DFT results

At the rev-vdW-DF2+SOC level, monoclinic GeMnSnTe$_4$ (Cm) shows a density of states within about 0.4 eV of the Fermi level of 0.444 states/eV per atom, a largest spin moment on one atom of 3.736 μB and a largest orbital moment on one atom, in size of 0.058 μB.
At the DFT-r2SCAN level, rhombohedral intermetallic Eu$_2$Ir$_3$Pt (R$\bar{3}$m) shows a density of states within about 0.4 eV of the Fermi level of 2.215 states/eV per atom, a spin polarisation near the Fermi level of 80.44 %, a largest spin moment on one atom of 6.421 μB and an energy of mixing from EuPt2 and EuIr2 in the Fd-3m structure of 3.731 meV/atom.
According to DFT-HSE06, neutral La$_{Ca}$ in rhombohedral CaLaFe$_2$O$_6$ (calcium lanthanum iron oxide) (R32) (40-atom cell) has a density of states within about 0.4 eV of the Fermi level of 0.090 states/eV per atom, a spin polarisation near the Fermi level of 100 %, a net spin moment of the cell of 37 μB and a largest spin moment on one atom of 3.959 μB.
According to SCAN, orthorhombic Cu$_2$SeSnTe$_2$ (Cmc2$_1$) has a density of states within about 0.4 eV of the Fermi level of 0.264 states/eV per atom.
At the DFT-HSE06 level, S$_{P}$ (next to 1 Al and 3 Ga) in trigonal ordered Ga$_{3.5}$Al$_{0.5}$N$_3$P (P3m1) (1 in 8) shows a density of states within about 0.4 eV of the Fermi level of 0.051 states/eV per atom.
According to DFT (LDA), rhombohedral Mn$_2$Ni$_3$AlS$_8$ (manganese nickel aluminum sulfide) (R$\bar{3}$m) has a density of states within about 0.4 eV of the Fermi level of 0.603 states/eV per atom, a spin polarisation near the Fermi level of -18.50 % and a largest spin moment on one atom of 3.357 μB.
At the HISS level, Ti$_{V}$ (next to 1 Al, 7 Cr and 6 V) in monoclinic intermetallic V$_6$Cr$_5$Al (C2/m) (1 in 12) (remark: doubtful: the cells may differ in a second way, such as a distortion that only some of them made, so their differences needn't come from the stated change) shows a density of states within about 0.4 eV of the Fermi level of 0.426 states/eV per atom.
At the DFT-r2SCAN level, neutral Ni$_{Pt}$ in tetragonal intermetallic CoPtNi$_2$ (P4/mmm) (32-atom cell) shows a density of states within about 0.4 eV of the Fermi level of 0.900 states/eV per atom, a spin polarisation near the Fermi level of -70.44 %, a net spin moment of the cell of 32.78 μB and a largest spin moment on one atom of 2.107 μB.
According to optPBE-vdW, Ti4C2AsP (P-6m2) has a density of states within about 0.4 eV of the Fermi level of 0.545 states/eV per atom.
According to DFT-PBEsol, trigonal intermetallic Co$_3$Ni$_5$Al$_4$ (P3m1) has a density of states within about 0.4 eV of the Fermi level of 0.909 states/eV per atom, a spin polarisation near the Fermi level of -34.87 % and a largest spin moment on one atom of 1.475 μB.
According to DFT-r2SCAN, N$_{Se}$ (site 5 of 7) in monoclinic ReSSe$_7$W$_3$ (Pm) (14.3% N) has a density of states within about 0.4 eV of the Fermi level of 0.140 states/eV per atom, a net spin moment of the cell of 0.000 μB and a largest spin moment on one atom of 0.000 μB.
According to BEEF-vdW, orthorhombic intermetallic Ca$_2$Au$_4$Ga$_3$Sn (C222) has a density of states within about 0.4 eV of the Fermi level of 0.412 states/eV per atom.
According to HSE06+D3(BJ), neutral v$_{Hf}$ (next to 4 S and 2 Se) in monoclinic Hf$_3$S$_2$Se$_6$Ta (P2/m) (36-atom cell) (remark: doubtful: the cell, or its vacuum, may be too small for this result) has a density of states within about 0.4 eV of the Fermi level of 0.124 states/eV per atom.
According to DFT-r2SCAN, NiPtPd8Bi2 (C2/m) (at 1.5 GPa) has a density of states within about 0.4 eV of the Fermi level of 0.813 states/eV per atom.
According to optB88-vdW, monoclinic Mg$_2$TaO$_3$ (magnesium tantalum oxide) (C2/m) has a density of states within about 0.4 eV of the Fermi level of 0.313 states/eV per atom.
At the DFT-HSE06 level, neutral v$_{Eu}$ in orthorhombic EuHgSnS$_4$ (europium mercury tin sulfide) (Ama2) (28-atom cell) shows a density of states within about 0.4 eV of the Fermi level of 0.186 states/eV per atom, a spin polarisation near the Fermi level of 82.40 %, a net spin moment of the cell of 19 μB and a largest spin moment on one atom of 6.616 μB.